Calculated properties

crystal & space group & method & result \\
\hline
orthorhombic Zr4RhAg & Cmmm & DFT-r2SCAN & average volume of zirconium atoms by Bader partitioning 17.9 Å3; average volume of rhodium atoms by Bader partitioning 25.2 Å3; average volume of silver atoms by Bader partitioning 22.1 Å3 \\
TaV2 Laves phase & Fd-3m & DFT-r2SCAN & F_vib including zero-point energy at 50 K 34 meV per atom; F_vib including zero-point energy at 100 K 32 meV per atom; F_vib including zero-point energy at 200 K 16 meV per atom; F_vib including zero-point energy at 298 K -11 meV per atom; F_vib including zero-point energy at 600 K -135 meV per atom; F_vib including zero-point energy at 1000 K -359 meV per atom \\
rhombohedral BaAl2Sb2O7 & R32 & r2SCAN + SOC & magnitude of the valence-band spin splitting 0.00 meV; spin-orbit-induced spin splitting in the conduction band 9 meV \\
rhombohedral Pd3SeS5 & R3 & v2-sregTM & calculated band gap Eg 0.00 eV \\